When a neutral Cd-on-Ge antisite defect in SrCd₂Ge₂ (No. 139) (simulation box of 25 atoms) is calculated with r²SCAN, the mean radial displacement of the defect's first coordination shell (positive outward) is 0.015 angstrom and the largest displacement of a host atom is 0.066 angstrom.

We ran r²SCAN on NiRhAl₂ (No. 123) and found that its unscreened intraband plasma energy is 6.07 eV, its minimum Drude plasma frequency over polarization directions is 4.71 eV, its lowest plasmon energy is 20.07 eV, its LSPR quality factor −ε′/ε″ (λ = 633 nm) is 0.33, its absorptance averaged over the solar spectrum in the opaque limit is 40 % and its visible light transmittance of a 10 nm film is 45 %.

When Sc₄AsTe₃ (No. 65) is calculated with PBEsol with spin–orbit coupling, the ħω_ph at 50% of cumulative ρ(77 K) is 11 meV.

When Zr on Sc's site in CsScMo2O8 (P-3m1) is calculated with r²SCAN with HSE06 band edges (remark: further charges may be stable), the transition level ε(+/0) measured from the VBM is 3.94 eV and the donor ionization energy (+/0) is 1.27 eV.

When RbO₂Cl (No. 63) is calculated with r²SCAN (remark: without LO-TO splitting), the top zone-centre optical mode is 829 1/cm.

When ordered KBr₀.₆₂₅Cl₀.₃₇₅ (No. 166) is calculated with r²SCAN+rVV10 shifted to the HSE06 gap, the lowest photon energy with direct absorption coefficient α_dir ≥ 1 μm⁻¹ is 5.85 eV, the computed E_onset − Eg is 0.03 eV, the lowest photon energy with direct absorption coefficient α_dir ≥ 10 μm⁻¹ is 6.72 eV, the optical absorption coefficient for vertical transitions at a wavelength of 589 nm is 0.00 per μm and the ideal solar cell efficiency for a 0.5 μm thick absorber with direct absorption only is 0.0 %.

When C₃H₄LiN₇O (No. 2) is calculated with r²SCAN+rVV10, the number of 2p electrons per carbon atom in filled states is 2.4, the centre of gravity of the occupied C 2p states with respect to the top of the valence band is -5.63 eV, the number of 2p electrons per oxygen atom in filled states is 5.1, the centre of gravity of the occupied O 2p states with respect to the top of the valence band is -3.66 eV, the number of 2p electrons per nitrogen atom in filled states is 3.4 and the centre of gravity of the occupied N 2p states with respect to the top of the valence band is -4.03 eV.

When Y₄GaN₅ (No. 71) (cell parameters taken from Sc₄GaN₅) is calculated with DD-PBE0, the computed Eg^dir is 1.027 eV.

When a (100) slab of BiMnSnO₆ (No. 102) (outermost layer O, subsurface 2 O, BiMnSn, 2 O, O, O, 2 O, BiMnSn and 2 O) is calculated with r²SCAN, the Mn magnetic moment (topmost sites, within atomic spheres) is 1.80 Bohr magnetons.

We ran r²SCAN on Ag₂Au₂Sn (No. 127) and found that its orbital-resolved DOS at EF for Ag 4d (eV⁻¹ per Ag atom) is 0.047, its orbital-resolved DOS at EF for Au 5d (eV⁻¹ per Au atom) is 0.065, its orbital-resolved DOS at EF for Sn 5s (eV⁻¹ per Sn atom) is 0.079 and its orbital-resolved DOS at EF for Sn 5p (eV⁻¹ per Sn atom) is 0.56.

When a F substitutional on O in AgPtO₂ (No. 10) (2n site at (0.41, 0.5, 0.77)) is calculated with r²SCAN with HSE06 band edges, the transition level ε(+/0) measured from the VBM is 1.61 eV and the donor ionization energy (+/0) is 0.04 eV.

When C16H6O10V2 (I4122) is calculated with r²SCAN+rVV10, the E_form is -0.76 eV/atom.